We ran r2SCAN on NaTi(CN2)2 in #60 and found that its volume of the unit cell is 377.9 Å³ and its number of atoms in the cell is 32.

We ran r²SCAN+U+rVV10 on Tl2AgMnCl5 in #36 and found that its cell volume is 917.3 Å³ and its number of formula units Z is 4.

We ran r2SCAN on KBa4Hf5N10 in #85 and found that its unit cell volume (Z = 2) is 716.4 Å³ and its volume per atom is 17.91 Å³.

We ran LDA on PtLiSi in #216 and found that its cell volume V (12 atoms) is 179.2 Å³.

When PdCo6Au2In3 in #156 is calculated with MACE-MPA-0 (machine-learned potential) (remark: doubtful: it relaxed to a cell whose proportions differ from the given one's by over 8%), the cell volume (Z = 1) is 191.5 Å³.

We ran MACE-MPA-0 (machine-learned potential) on CaPbAl2O5 in #8 and found that its conventional cell volume (36 atoms) is 448.2 Å³.

When CeOBr in P4/nmm is calculated with r2SCAN, the volume of the unit cell is 129.9 Å³ and the number of atoms in the cell is 6.

We ran r2SCAN on PbMg2O4 in R3m and found that its unit-cell volume (hexagonal axes, 84 atoms) is 1009 Å³ and its volume per atom is 12.01 Å³.

We ran PET-MAD-S 1.6 (machine-learned potential) on CsCl-type AgLi and found that its volume of the conventional unit cell (2 atoms) is 31.21 Å³ and its volume per atom is 15.61 Å³.

We ran PET-OMat-S (machine-learned potential) on Ta3TiRu2Rh2Co4Al4 in #42 and found that its unit cell volume is 896.2 Å³, its number of atoms in the cell is 64 and its volume per atom is 14.00 Å³.

We ran PBEsol on CdMg3ZnSTe4 in #8 and found that its cell volume V is 602.7 Å³ and its number of formula units Z is 2.

We ran PBEsol on double perovskite Ba2ScTaO6 in Fm-3m and found that its unit cell volume is 551.2 Å³ and its number of formula units Z is 4.

We ran r2SCAN on ZnAgSb in #129 and found that its volume of the unit cell (Z = 2) is 123.2 Å³.

When Sc4BiSb3 in Cmmm is calculated with MACE-MPA-0 (machine-learned potential), the unit cell volume (16 atoms) is 415.8 Å³.

We ran PET-OMat-S (machine-learned potential) on Fe3Pd in #65 and found that its unit-cell volume (8 atoms) is 102.8 Å³ and its volume per atom is 12.84 Å³.

When cubic lead titanate is calculated with PBEsol, the unit cell volume is 60.40 Å³, the number of atoms in the cell is 5 and the volume per atom is 12.08 Å³.

We ran WC on TaWCN in #8 and found that its conventional cell volume is 169.5 Å³ and its number of atoms in the cell is 16.

When NbPd5Al in P4/mmm is calculated with r2SCAN, the unit cell volume is 109.0 Å³ and the number of formula units Z is 1.

When MoAl2 in #63 is calculated with PET-MAD-S 1.6 (machine-learned potential), the volume of the unit cell is 180.3 Å³, the number of formula units Z is 4 and the volume per atom is 15.03 Å³.

We ran PBEsol on indium nitride (InN) in #216 and found that its unit cell volume (8 atoms) is 124.2 Å³.

When SrCaSn2O6 in #121 is calculated with MACE-MPA-0 (machine-learned potential), the conventional cell volume is 266.8 Å³ and the number of formula units Z is 2.

We ran r2SCAN on LiNiAs in #166 and found that its unit cell volume (hexagonal axes, 18 atoms) is 265.1 Å³.

We ran r2SCAN on Rb2LaScS4 in #10 and found that its unit-cell volume is 221.5 Å³, its number of formula units Z is 1 and its volume per atom is 27.69 Å³.

We ran EAM (force field) on Mg3Au2Ag2 in #166 and found that its unit cell volume (hexagonal axes, Z = 3) is 399.4 Å³ and its volume per atom is 19.02 Å³.

When Cd2YSi2 in #139 is calculated with PBEsol, the unit cell volume is 200.2 Å³, the number of atoms in the cell is 10 and the volume per atom is 20.02 Å³.

When MnMoP2 in P63/mmc is calculated with r2SCAN (remark: doubtful), the volume of the conventional unit cell (8 atoms) is 110.6 Å³ and the volume per atom is 13.82 Å³.

We ran r2SCAN on Sr4HgAl6O14 in #121 and found that its cell volume V is 829.0 Å³ and its number of formula units Z is 2.

We ran r2SCAN on ordered Zr0.5Ti0.5B2 in #191 and found that its unit cell volume is 56.34 Å³ and its number of atoms in the cell is 6.

When Y3NiTe in #12 is calculated with r²SCAN+rVV10, the cell volume (Z = 4) is 514.0 Å³.

We ran N12 on Ag3CuF8 in R-3m and found that its unit cell volume (hexagonal axes) is 450.3 Å³ and its number of atoms in the cell is 36.

We ran r2SCAN on AgCu6 in #71 and found that its volume of the unit cell (Z = 2) is 172.5 Å³.

When Ga5AlSb3P3 in #8 is calculated with PBE, the unit cell volume is 600.7 Å³, the number of formula units Z is 2 and the volume per atom is 25.03 Å³.